DFT (r2SCAN) predicts that rhombohedral Cu3Zr2N2S3 [R3m] has a volume of the conventional unit cell (hexagonal axes, Z = 3) of 450.3 Å³ and a volume per atom of 15.01 Å³.
rev-vdW-DF2 gives rhombohedral GeBiSbTe4 [R3m] a volume of the conventional unit cell (hexagonal axes) of 669.9 Å³ and a number of formula units Z of 3.
DFT (PBEsol) gives trigonal Ti2W7 [P-3m1] a volume of the conventional unit cell of 139.9 Å³ and a number of formula units Z of 1.
DFT (r2SCAN) predicts that tetragonal V2Pd5Au [I4/mmm] (remark: not the ground state) has a volume of the conventional unit cell (Z = 2) of 239.8 Å³ and a volume per atom of 14.98 Å³.
DFT (r2SCAN) gives orthorhombic Ca3GeSe4 [Pmmm] a volume of the conventional unit cell (8 atoms) of 203.0 Å³.
EAM (force field) predicts that Fe3Cu5 [P2/m] has a volume of the conventional unit cell of 95.48 Å³ and a number of atoms in the cell of 8.
r2SCAN+U predicts that monoclinic iron sesquioxide (Fe2O3) [P21/m] has a volume of the conventional unit cell of 235.4 Å³ and a number of formula units Z of 4.
hybrid DFT (HSE06) gives orthorhombic aluminium niobate (AlNbO4) [Cmmm] a volume of the conventional unit cell of 122.8 Å³ and a number of atoms in the cell of 12.
HSEsol gives orthorhombic Li2CdSiS4 [Pna21] a volume of the conventional unit cell (Z = 4) of 650.6 Å³.
DFT (r2SCAN) predicts that trigonal AlInGa2O6 [P-3m1] has a volume of the conventional unit cell (10 atoms) of 106.2 Å³.
DFT (r2SCAN) predicts that xenotime yttrium orthophosphate has a volume of the conventional unit cell of 287.1 Å³ and a number of atoms in the cell of 24.
Stillinger-Weber (force field) predicts that orthorhombic CdHg2ZnTe2S2 [Amm2] has a volume of the conventional unit cell (16 atoms) of 442.1 Å³ and a volume per atom of 27.63 Å³.